Computed values

formula, symmetry, method, colour CIELAB (L*), colour CIELAB (a*), colour CIELAB (b*), colour CIELAB (C*)
Cu5Au6Ge (copper gold germanide), Cmmm, DFT-r2SCAN, 84, 3, 8, 8